First-principles data

- K3CeAc2O6 [C2/m]: HSE06 largest unsigned sphere-projected magnetic moment among cerium sites 0.94 μ_B